Simulation summary

HSE06 + spin-orbit coupling run on ZnMoN2 (space group P63/mmc) finished: 600 K thermoelectric power (TEP) without doping = -179 μV K⁻¹, 900 K thermoelectric power (TEP) without doping = -134 μV K⁻¹
HSE06 + spin-orbit coupling run on CoGeS (space group P21/c) finished: 300 K thermoelectric power (TEP) without doping = 304 μV K⁻¹, 600 K thermoelectric power (TEP) without doping = 180 μV K⁻¹, 900 K thermoelectric power (TEP) without doping = 135 μV K⁻¹
r2SCAN + spin-orbit coupling run on BaSn3Te4 (space group Cmmm) (remark: The undoped crystal's own electrons and holes change the coefficient by 10 μV/K or more up to 10¹⁸ per cm³ at 600 K and up to 10¹⁹ at 900 K, and the second set's often at heavier doping and lower temperature too. Those values, of which some even have their sign reversed, hang on the gap, and on giving electrons and holes the same relaxation time. r2SCAN usually makes a gap too narrow. HSE06 gives these bands a gap of 0.41 eV) finished: 300 K thermoelectric power (TEP) without doping = 84 μV K⁻¹, 600 K thermoelectric power (TEP) without doping = 33 μV K⁻¹, 900 K thermoelectric power (TEP) without doping = -51 μV K⁻¹
r2SCAN + spin-orbit coupling run on Sn2TeSe6 (space group C2/m) (remark: The undoped crystal's own electrons and holes change the coefficient by 10 μV/K or more up to 10¹⁹ per cm³ at 600 K and up to 10²⁰ at 900 K, and the second set's often at heavier doping and lower temperature too. Those values, of which some even have their sign reversed, hang on the gap, and on giving electrons and holes the same relaxation time. r2SCAN usually makes a gap too narrow. HSE06 gives these bands a gap of 0.58 eV) finished: 300 K thermoelectric power (TEP) without doping = -128 μV K⁻¹, 600 K thermoelectric power (TEP) without doping = -77 μV K⁻¹, 900 K thermoelectric power (TEP) without doping = -61 μV K⁻¹
HSE06 + spin-orbit coupling run on Bi3SeS3 (space group P21/m) finished: 300 K thermoelectric power (TEP) without doping = -2 μV K⁻¹, 600 K thermoelectric power (TEP) without doping = -5 μV K⁻¹, 900 K thermoelectric power (TEP) without doping = -9 μV K⁻¹
HSE06 + spin-orbit coupling run on Ba3In2O5Se (space group P4/mmm) finished: 900 K thermoelectric power (TEP) without doping = -558 μV K⁻¹
HSE06 + spin-orbit coupling run on Rb3As (space group P63/mmc) finished: intrinsic Seebeck coefficient along the a axis at 300 K = -506 μV K⁻¹, intrinsic Seebeck coefficient along the a axis at 600 K = -263 μV K⁻¹, intrinsic Seebeck coefficient along the a axis at 900 K = -191 μV K⁻¹, Seebeck tensor component Scc at 300 K without doping = -557 μV K⁻¹, Seebeck tensor component Scc at 600 K without doping = -266 μV K⁻¹, Seebeck tensor component Scc at 900 K without doping = -190 μV K⁻¹
HSE06 + spin-orbit coupling run on antiperovskite Ba3SnO finished: 300 K thermoelectric power (TEP) without doping = -2 μV K⁻¹, 600 K thermoelectric power (TEP) without doping = 20 μV K⁻¹, 900 K thermoelectric power (TEP) without doping = 28 μV K⁻¹
HSE06 + spin-orbit coupling run on Li4Ba3Sn8 (space group C2/m) finished: 300 K thermoelectric power (TEP) without doping = -40 μV K⁻¹, 600 K thermoelectric power (TEP) without doping = -53 μV K⁻¹, 900 K thermoelectric power (TEP) without doping = -48 μV K⁻¹
r2SCAN + spin-orbit coupling run on SrLaAgTe2S (space group Cmcm) finished: 600 K thermoelectric power (TEP) without doping = -28 μV K⁻¹, 900 K thermoelectric power (TEP) without doping = -48 μV K⁻¹
r2SCAN + spin-orbit coupling run on CuAlGeTe4 (space group I-4) (remark: The undoped crystal's own electrons and holes change the coefficient by 10 μV/K or more up to 10¹⁸ per cm³ at 300 K, up to 10¹⁹ at 600 K and up to 10²⁰ at 900 K, and the second set's often at heavier doping and lower temperature too. Those values hang on the gap, and on giving electrons and holes the same relaxation time. r2SCAN usually makes a gap too narrow. HSE06 gives these bands a gap of 0.56 eV) finished: intrinsic Seebeck coefficient along the a axis at 300 K = 100 μV K⁻¹, intrinsic Seebeck coefficient along the a axis at 600 K = 54 μV K⁻¹, intrinsic Seebeck coefficient along the a axis at 900 K = 52 μV K⁻¹, Seebeck tensor component Scc at 300 K without doping = -129 μV K⁻¹, Seebeck tensor component Scc at 600 K without doping = -71 μV K⁻¹, Seebeck tensor component Scc at 900 K without doping = -40 μV K⁻¹
r2SCAN + spin-orbit coupling run on BaGaAsO (space group P63mc) finished: 600 K thermoelectric power (TEP) without doping = -742 μV K⁻¹, 900 K thermoelectric power (TEP) without doping = -531 μV K⁻¹